orthorhombic Sc3As2Se [Immm] by anisotropic Eliashberg theory in r2SCAN → anisotropic Eliashberg Tc (r2SCAN, with any spin-orbit correction) 0.0 K
orthorhombic Dy2BC [Cmcm], spin-orbit: if heavy by anisotropic Eliashberg theory in r2SCAN → anisotropic Eliashberg Tc (r2SCAN, with any spin-orbit correction) 15.5 K
tetragonal CaRuB (calcium ruthenium boride) [P4/nmm] by anisotropic Eliashberg theory in r2SCAN → anisotropic Eliashberg Tc (r2SCAN, with any spin-orbit correction) 0.5 K
tetragonal MgAg2In3 intermetallic [P-4m2], spin-orbit: if heavy by anisotropic Eliashberg theory in r2SCAN → anisotropic Eliashberg Tc (r2SCAN, with any spin-orbit correction) 0.3 K